compound; symmetry; theory; remark; result
ordered MnCo2Sn0.75Si0.25; R-3m; PET-OMat-S (machine-learned potential); -; "volume of the unit cell (hexagonal axes) 617.1 Å³; number of atoms in the cell 48; volume per atom 12.86 Å³"
BaLuP2O8; P-3m1; PET-OMat-S (machine-learned potential); -; volume of the unit cell (12 atoms) 193.3 Å³
LuZnGa5; P4/mmm; DFT-HSE06; -; "volume of the unit cell 131.3 Å³; number of formula units Z 1; volume per atom 18.76 Å³"
In3AlP3As; P3m1; DFT-r2SCAN; -; "volume of the unit cell 199.9 Å³; number of formula units Z 1"
NbMoSn2; Pmma; DFT-r2SCAN; -; "volume of the unit cell 1990 Å³; number of formula units Z 20; volume per atom 24.88 Å³"
Ti2ZrC3; I4/mmm; DFT-PBEsol; -; "volume of the unit cell 131.4 Å³; number of atoms in the cell 12"
ordered Ta0.5Nb0.5WO4; Pm; DFT-r2SCAN; -; volume of the unit cell (12 atoms) 136.6 Å³
ScSeCl; Pmmn; r2SCAN+D3(BJ); -; "volume of the unit cell 147.6 Å³; number of atoms in the cell 6"
NdNiBr; P-3m1; r2SCAN+rVV10; -; volume of the unit cell (6 atoms) 151.7 Å³
Pt3NiGe4; Pm; DFT-HSE06; -; "volume of the unit cell 124.2 Å³; number of atoms in the cell 8; volume per atom 15.53 Å³"
LaScO3; P-6m2; MACE-MPA-0+D3(BJ) (machine-learned potential); -; "volume of the unit cell (Z = 1) 92.90 Å³; volume per atom 18.58 Å³"
SbAs2P9; P1; rVV10; doubtful; "volume of the unit cell 262.3 Å³; number of atoms in the cell 12; volume per atom 21.86 Å³"
Sc4PdAu2Ga; R-3m; DFT-PBEsol; -; "volume of the unit cell (hexagonal axes) 442.2 Å³; number of formula units Z 3; volume per atom 18.42 Å³"
Fr3Sb; I4/mmm; DFT-HSE06; -; "volume of the unit cell 424.7 Å³; number of atoms in the cell 8"
Tl4Al3Ge3O12Cl; P21; DFT-r2SCAN; -; "volume of the unit cell 842.7 Å³; number of atoms in the cell 46"
BaMnInF7; C2/c; PBE+U; -; "volume of the unit cell 612.8 Å³; number of formula units Z 4"
Mg2PtSi2; C2/m; DFT-r2SCAN; -; volume of the unit cell (20 atoms) 342.0 Å³
V11Cr; Cmmm; SevenNet-l3i5 (machine-learned potential); -; "volume of the unit cell (Z = 2) 317.6 Å³; volume per atom 13.23 Å³"
TbFeSi2; P21/m; DFT-r2SCAN; -; volume of the unit cell (Z = 2) 130.7 Å³
LaCr2Si2; I4/mmm; MACE-MPA-0 (machine-learned potential); -; "volume of the unit cell 179.7 Å³; number of formula units Z 2"
2H β-gallium monoselenide; -; DFT (LDA); -; "volume of the unit cell 188.0 Å³; number of formula units Z 4"
lutetium dodecaboride (LuB12); Fm-3m; PET-OMat-S (machine-learned potential); -; "volume of the unit cell 413.9 Å³; number of atoms in the cell 52; volume per atom 7.959 Å³"
Rh3BeZnSi; P3m1; DFT-r2SCAN; -; "volume of the unit cell (Z = 1) 72.72 Å³; volume per atom 12.12 Å³"
ZnPb3Se4; Pm-3m; DFT-PBEsol; -; "volume of the unit cell 209.1 Å³; number of formula units Z 1; volume per atom 26.14 Å³"